DFT results

r2SCAN meta-GGA gives Ga4ZnAs4S [No. 160] a unit cell volume (hexagonal axes, 30 atoms) of 665.9 Å³. PET-OMAD-S (machine-learned potential) gives Ga5InN6 [No. 8] a unit cell volume (24 atoms) of 288.5 Å³ and a volume per atom of 12.02 Å³. revTPSS gives Sr4PBiO [No. 107] a unit cell volume (Z = 2) of 413.8 Å³. r2SCAN+rVV10 gives Hf2AsTe2 [No. 166] a unit cell volume (hexagonal axes) of 386.7 Å³, a number of atoms in the cell of 15 and a volume per atom of 25.78 Å³. HSE06 hybrid DFT predicts that La3Si2 [No. 127] has a unit cell volume (10 atoms) of 281.7 Å³. r2SCAN meta-GGA gives Zr2BaF10 [No. 15] a unit cell volume of 799.2 Å³, a number of atoms in the cell of 52 and a volume per atom of 15.37 Å³. r2SCAN meta-GGA predicts that Ti3Pb7O7I12 [No. 147] has a unit cell volume (Z = 2) of 1980 Å³. MACE-MPA-0+D3(BJ) (machine-learned potential) gives Mo3SSe5 [No. 8] a unit cell volume (18 atoms) of 355.6 Å³. GGA-PBEsol predicts that RaSrCdSb2 [Cmc21] has a unit cell volume of 704.8 Å³, a number of formula units Z of 4 and a volume per atom of 35.24 Å³. r2SCAN meta-GGA predicts that Ti2LaKO6 [No. 38] has a unit cell volume (20 atoms) of 238.6 Å³ and a volume per atom of 11.93 Å³. r2SCAN+rVV10 gives La4InSbN [Cmcm] a unit cell volume (Z = 4) of 832.7 Å³ and a volume per atom of 29.74 Å³. EAM (force field) predicts that AgMo [No. 221] has a unit cell volume (Z = 1) of 32.85 Å³. r2SCAN meta-GGA predicts that NbMgKOF5 [No. 99] has a unit cell volume (Z = 1) of 134.9 Å³. GGA-PBEsol predicts that CoRhCu2Al8 [P422] has a unit cell volume (12 atoms) of 173.4 Å³. r2SCAN+rVV10 predicts that NbTaS2Se2 [No. 156] has a unit cell volume of 126.9 Å³ and a number of formula units Z of 1. r2SCAN meta-GGA predicts that AlNi16Y2 [No. 160] has a unit cell volume (hexagonal axes) of 703.9 Å³, a number of formula units Z of 3 and a volume per atom of 12.35 Å³. r2SCANh predicts that WSc2O6 [No. 60] has a unit cell volume (Z = 4) of 412.6 Å³. r2SCAN meta-GGA gives Au2NiLa8 [No. 12] a unit cell volume of 660.4 Å³, a number of formula units Z of 2 and a volume per atom of 30.02 Å³. r2SCAN meta-GGA gives HfAs [Cmcm] a unit cell volume of 464.5 Å³ and a number of formula units Z of 12. GGA-PBEsol predicts that SnPb7S4Se4 [No. 65] has a unit cell volume of 858.5 Å³ and a number of atoms in the cell of 32. r2SCAN+U predicts that CuMnCrO6 [P-1] has a unit cell volume of 210.8 Å³ and a number of formula units Z of 2. r2SCAN meta-GGA predicts that K2NaI3O9 [No. 158] has a unit cell volume of 521.4 Å³ and a number of formula units Z of 2. r2SCAN meta-GGA gives anti-CdI2-type dititanium oxide a unit cell volume (3 atoms) of 36.30 Å³. r2SCAN+rVV10 gives NiPt3Ti4Ge4 [No. 160] a unit cell volume (hexagonal axes) of 602.7 Å³ and a number of formula units Z of 3. PET-OMat-S (machine-learned potential) predicts that Ta3TiP4 [C2] has a unit cell volume (16 atoms) of 253.2 Å³. GGA-PBEsol gives TiAgScS4 [No. 74] a unit cell volume of 557.0 Å³ and a number of atoms in the cell of 28. r2SCAN meta-GGA gives CuGeAsS [No. 160] a unit cell volume (hexagonal axes) of 240.6 Å³ and a number of atoms in the cell of 12. GFN1-xTB (tight binding) gives Al2PAs [No. 160] a unit cell volume (hexagonal axes) of 257.4 Å³, a number of formula units Z of 3 and a volume per atom of 21.45 Å³. DFT-LDA predicts that MgCoPI [Pmm2] has a unit cell volume of 94.29 Å³ and a number of formula units Z of 1. r2SCAN meta-GGA gives K2NiF4-type CoSr2O4 a unit cell volume (Z = 2) of 178.6 Å³. rev-vdW-DF2 gives PbICl (lead chloride iodide) [No. 62] a unit cell volume of 362.9 Å³, a number of atoms in the cell of 12 and a volume per atom of 30.24 Å³. r2SCAN+rVV10 gives Ni2LaGeSb [No. 129] a unit cell volume (Z = 2) of 183.5 Å³.